Calculated properties

Calculations on Ti3SnN (Cmcm, #63) with GGA-PBEsol yield a volume of the unit cell (20 atoms) of 292.3 Å³. Calculations on In2Ga3AsP4 (R3m, #160) with DFT-LDA yield a volume of the unit cell (hexagonal axes) of 667.3 Å³ and a number of formula units Z of 3. With GGA-PBEsol, we obtain for In2GaSb3 (P3m1) a volume of the unit cell (6 atoms) of 195.8 Å³ and a volume per atom of 32.63 Å³. Calculations on Ag5Ge (C2/m, #12) with GGA-PBEsol yield a volume of the unit cell of 200.9 Å³, a number of formula units Z of 2 and a volume per atom of 16.74 Å³. Calculations on Sr2PbGeO6 (P4/mmm, #123) with MACE-MPA-0 (machine-learned potential) yield a volume of the unit cell of 137.7 Å³ and a number of formula units Z of 1. Calculations on Zr2N (R-3m, #166) with HISS yield a volume of the unit cell (hexagonal axes, 9 atoms) of 145.5 Å³. With rMS-RPBEl, we obtain for FeCo (R-3m) a volume of the unit cell (hexagonal axes) of 67.90 Å³, a number of formula units Z of 3 and a volume per atom of 11.32 Å³. Calculations on Mg2VO3 (P-3m1, #164) with r²SCAN yield a volume of the unit cell of 56.70 Å³ and a number of formula units Z of 1.